Simulation summary

compound & space group & method & cell volume V [Å³] & number of formula units Z & volume per atom [Å³] \\
\hline
As2Se5 & Fdd2 & r2SCAN meta-GGA & 1865 & 8 & 33.30 \\